Calculated properties

Formula & Space group & Method & Result \\
\hline
monoclinic BeAlF5 & #15 & r2SCAN & cell volume (Z = 4) 299.3 Å³ \\
RbYSe2 & R3m & SG4 & cell volume (hexagonal axes, 12 atoms) 357.7 Å³; volume per atom 29.80 Å³ \\
monoclinic Sc3NiZn2 & #10 & r2SCAN+rVV10 & cell volume (Z = 1) 103.6 Å³ \\
tetragonal LaScAl2O6 & #123 & AM05 & cell volume (Z = 1) 100.9 Å³; volume per atom 10.09 Å³ \\
hexagonal YHfPt4Zn2 & #187 & LDA & cell volume 136.2 Å³; number of atoms in the cell 8 \\
HgIn2PbBr4 & C2/m & r2SCAN & cell volume 535.4 Å³; number of formula units Z 2; volume per atom 33.46 Å³ \\
monoclinic Zr6C3N2 & #12 & r2SCAN & cell volume 305.1 Å³; number of formula units Z 2 \\
tetragonal CuGeO2 & #129 & LDA & cell volume (Z = 2) 100.2 Å³ \\
B1 cadmium selenide & - & r2SCAN & cell volume (Z = 4) 183.8 Å³ \\
SnGe4SeTe4 & Cm & r2SCAN+rVV10 & cell volume 547.1 Å³; number of atoms in the cell 20 \\
tetragonal Pd8Al & #139 & GFN1-xTB (tight binding) & cell volume 278.0 Å³; number of formula units Z 2; volume per atom 15.44 Å³ \\
CoPd & Pm-3m & EAM (force field) & cell volume 26.15 Å³; number of atoms in the cell 2; volume per atom 13.07 Å³ \\
10M martensite Ni2MnGa & #12 & r2SCAN & cell volume (Z = 10) 478.8 Å³; volume per atom 11.97 Å³ \\
MgZnO2 & Pm & r2SCAN & cell volume 189.1 Å³; number of formula units Z 4; volume per atom 11.82 Å³ \\
hexagonal MnTe (manganese telluride) & #194 & PBEsol & cell volume 84.52 Å³; number of atoms in the cell 4 \\
tetragonal Cs3I2Cl3 & #123 & r2SCAN+rVV10 & cell volume 359.3 Å³; number of atoms in the cell 8 \\